DFT results

WO5P [Pna21, no. 33] by r2SCAN+U (remark: has imaginary modes) -> softest phonon mode frequency (negative if unstable) -24 cm⁻¹, maximum phonon wavenumber 1259 cm⁻¹
rubidium strontium uranium chloride (RbSrUCl6) [P-31c, no. 163] by r2SCAN+U -> absolute local spin moment on U including SOC 2.62 μ_B, net spin moment μ_S from a spin-orbit calculation 2.90 μB per formula unit
Sr2MgIn3 intermetallic [Cm, no. 8] by r2SCAN -> optical dielectric constant (real part, 633 nm) -4.7, imaginary part of the dielectric function at 633 nm 27
SrRh2P4O14 [P-1, no. 2], holes by r2SCAN+SOC -> peak thermoelectric power factor per relaxation time at 300 K 8.6 ×10¹⁰ W/(m K² s), peak thermoelectric power factor per relaxation time at 600 K 10 ×10¹⁰ W/(m K² s), peak thermoelectric power factor per relaxation time at 900 K 11 ×10¹⁰ W/(m K² s)
Mn2Sb3O5I3 [P-1, no. 2] by r2SCAN+U+rVV10 -> elastic tensor component C44 9.5 GPa, elastic tensor component C55 10.2 GPa, elastic tensor component C66 6.3 GPa, elastic tensor component C14 -1.8 GPa, elastic tensor component C15 -9.4 GPa, elastic tensor component C16 -1.7 GPa
NbMnPd2 intermetallic [P4/mmm, no. 123] by r2SCAN -> incompressibility 163 GPa
C14H14N4O4 [P-1], +4.5% biaxial strain in the (100) plane by HSE06+BSE -> lowest direct exciton binding energy 2.766 eV
Tm2SiO5 [P21/c] by r2SCAN shifted to the HSE06 gap (remark: 4f levels left out) -> photon energy at which the direct absorption coefficient reaches 1 μm⁻¹ 6.91 eV, calculated absorption threshold measured from the band-gap energy 0.39 eV, photon energy at which the direct absorption coefficient reaches 10 μm⁻¹ 7.69 eV, direct contribution to the absorption coefficient at 589 nm 0.00 per μm, photovoltaic efficiency limit of a 0.5 μm film from direct optical transitions 0.0 %
monoclinic NbAlO4 [C2/m, no. 12], Mg(Al) center by HSE06 (remark: further charges may be stable) -> charge-state transition level (0/-) referenced to the VBM 1.21 eV, charge-state transition level (0/-) under the CBM 3.46 eV
Sn2MnTeO8 [Cmmm, no. 65] by r2SCAN+U -> elastic tensor component C11 369 GPa, elastic tensor component C12 20.5 GPa, elastic tensor component C13 137 GPa, elastic tensor component C22 381 GPa, elastic tensor component C23 125 GPa, elastic tensor component C33 381 GPa
Te2O3F2 [P-1, no. 2], V(Te) center, atomic position 2i: 0.12, 0.4, 0.22 by r2SCAN+rVV10 with HSE06 band edges -> charge-state transition level (0/3-) referenced to the VBM 2.02 eV, charge-state transition level (0/3-) under the CBM 2.64 eV, charge-state transition level (3-/4-) referenced to the VBM 2.06 eV, charge-state transition level (3-/4-) under the CBM 2.60 eV
tin tantalum telluride (SnTaTe2) [P63/mmc, no. 194] by r2SCAN+rVV10 -> density of states at the Fermi energy 0.47 per eV per atom
Ti4BN3 [Pm-3m] by PBEsol -> D(E) averaged from about 0.2 eV below to about 0.2 eV above E_F 0.357 states/eV per atom, VRH shear modulus G 187.4 GPa, E_Hill 456.9 GPa, elastic stiffness coefficient c11 558.8 GPa, elastic stiffness coefficient c12 126.6 GPa, elastic stiffness coefficient c44 170.4 GPa
magnesium hafnium oxide (MgHfO3) [Pnma, no. 62] by r2SCAN shifted to the HSE06 gap -> photon energy at which the direct absorption coefficient reaches 1 μm⁻¹ 6.18 eV, calculated absorption threshold measured from the band-gap energy 0.09 eV, photon energy at which the direct absorption coefficient reaches 10 μm⁻¹ 6.50 eV, direct contribution to the absorption coefficient at 589 nm 0.00 per μm, photovoltaic efficiency limit of a 0.5 μm film from direct optical transitions 0.0 %
Ag2Cu7 intermetallic [C2/m, no. 12], (100) slab, 15.6 Å thin film by PBEsol -> E_surf 1.53 J/m^2
NiCu3Al4 intermetallic [P4/mmm, no. 123] by r2SCAN -> interband contribution to ε_2 at 3 eV 14, interband contribution to ε_2 at 5 eV 6.8